[r2SCAN] Hf9Mo4Ni in P63/mmc: E_form = -0.2 eV per atom
[PET-MAD-S 1.6 (machine-learned potential)] AuCu2Al in Pmmm: E_form = -0.2 eV per atom
[r2SCAN] La3RuSi3 in C2/m: E_form = -0.8 eV per atom
[r2SCAN+U] CaFeSn(PO4)3 in R3c: E_form = -2.5 eV per atom
[r2SCAN+rVV10] C16H16Cl2N2O3 in P-1: E_form = -0.2 eV per atom
[PET-OMat-S (machine-learned potential)] Rb2Sc2Bi2S in I4/mmm (remark: doubtful: it includes the strain energy of another functional's geometry): E_form = -0.9 eV per atom
[r2SCAN+rVV10] Ba3PdP in P21/c: E_form = -0.8 eV per atom
[r2SCAN+U] Bi5V2O12 in C2: E_form = -1.7 eV per atom